Computed values

When C7H12N2O3 (P-1) is calculated with r2SCAN+rVV10, the E_form is -0.38 eV per atom.